Calculated properties

According to r2SCAN meta-GGA, Sr6HoSc(BO3)6 [R-3] has a single-crystal elastic constant C15 of 8.3 GPa.
According to r2SCAN meta-GGA, BaAgSi2 [Cmcm] has a single-crystal elastic constant C44 of 44.8 GPa, a single-crystal elastic constant C55 of 39.2 GPa and a single-crystal elastic constant C66 of 46.5 GPa.
At the r2SCAN meta-GGA level, Ti4Bi2P [I4/mcm] shows a single-crystal elastic constant C11 of 156 GPa, a single-crystal elastic constant C12 of 46.5 GPa, a single-crystal elastic constant C13 of 56.3 GPa, a single-crystal elastic constant C33 of 190 GPa, a single-crystal elastic constant C44 of 50.6 GPa and a single-crystal elastic constant C66 of 54.0 GPa.
At the r2SCAN meta-GGA level, SrZnB2O5 [C2] shows a single-crystal elastic constant C11 of 167 GPa, a single-crystal elastic constant C12 of 36.0 GPa, a single-crystal elastic constant C13 of 56.6 GPa, a single-crystal elastic constant C22 of 160 GPa, a single-crystal elastic constant C23 of 38.0 GPa and a single-crystal elastic constant C33 of 74.1 GPa.
At the r2SCAN meta-GGA level, Ca6In2O [Fm-3m] shows a single-crystal elastic constant C11 of 39.6 GPa, a single-crystal elastic constant C12 of 35.5 GPa and a single-crystal elastic constant C44 of 33.8 GPa.
According to r2SCAN meta-GGA, Ni2HfSi [P63/mmc] has a single-crystal elastic constant C11 of 351 GPa, a single-crystal elastic constant C12 of 149 GPa, a single-crystal elastic constant C13 of 116 GPa, a single-crystal elastic constant C33 of 316 GPa and a single-crystal elastic constant C44 of 103 GPa.
According to r2SCAN meta-GGA, La3(BO3)S3 [P-1] has a single-crystal elastic constant C11 of 141 GPa, a single-crystal elastic constant C12 of 54.9 GPa, a single-crystal elastic constant C13 of 65.0 GPa, a single-crystal elastic constant C22 of 147 GPa, a single-crystal elastic constant C23 of 61.8 GPa and a single-crystal elastic constant C33 of 139 GPa.
At the r2SCAN meta-GGA level, Sc4PtGa12 [Im-3m] shows a single-crystal elastic constant C11 of 176 GPa, a single-crystal elastic constant C12 of 58.0 GPa and a single-crystal elastic constant C44 of 53.7 GPa.
According to r²SCAN+U+rVV10, TlFeBr4 [Pnna] has a single-crystal elastic constant C11 of 29.7 GPa, a single-crystal elastic constant C12 of 13.6 GPa, a single-crystal elastic constant C13 of 10.9 GPa, a single-crystal elastic constant C22 of 20.7 GPa, a single-crystal elastic constant C23 of 7.9 GPa and a single-crystal elastic constant C33 of 26.7 GPa.
According to r²SCAN+rVV10, C14H8N6Ni2 [C2/c] has a single-crystal elastic constant C46 of -7.1 GPa.
According to r2SCAN meta-GGA, LaZn3Ga3 [P21/m] has a single-crystal elastic constant C11 of 88.7 GPa, a single-crystal elastic constant C12 of 48.3 GPa, a single-crystal elastic constant C13 of 49.3 GPa, a single-crystal elastic constant C22 of 126 GPa, a single-crystal elastic constant C23 of 62.8 GPa and a single-crystal elastic constant C33 of 137 GPa.
At the r2SCAN meta-GGA level, SrRhCuZn [R3m] shows a single-crystal elastic constant C11 of 146 GPa, a single-crystal elastic constant C12 of 59.9 GPa, a single-crystal elastic constant C13 of 22.4 GPa, a single-crystal elastic constant C33 of 94.7 GPa, a single-crystal elastic constant C44 of 12.8 GPa and a single-crystal elastic constant C14 of 1.6 GPa.
According to r2SCAN meta-GGA, LaGa4Al [Cmcm] has a single-crystal elastic constant C44 of 17.4 GPa, a single-crystal elastic constant C55 of 36.7 GPa and a single-crystal elastic constant C66 of 21.2 GPa.
According to r²SCAN+U and HSE06, CaVSi4O11 [Pna21] has a single-crystal elastic constant C44 of 16.6 GPa, a single-crystal elastic constant C55 of 36.6 GPa and a single-crystal elastic constant C66 of 30.3 GPa.
At the r2SCAN meta-GGA level, Sc3Mn2RhGe3 [Amm2] shows a single-crystal elastic constant C11 of 180 GPa, a single-crystal elastic constant C12 of 60.7 GPa, a single-crystal elastic constant C13 of 81.7 GPa, a single-crystal elastic constant C22 of 179 GPa, a single-crystal elastic constant C23 of 61.7 GPa and a single-crystal elastic constant C33 of 200 GPa.
At the r²SCAN+rVV10 level, AuAlTe2 [Pccm] shows a single-crystal elastic constant C11 of 16.4 GPa, a single-crystal elastic constant C12 of 19.3 GPa, a single-crystal elastic constant C13 of 12.9 GPa, a single-crystal elastic constant C22 of 65.2 GPa, a single-crystal elastic constant C23 of 11.4 GPa and a single-crystal elastic constant C33 of 48.8 GPa.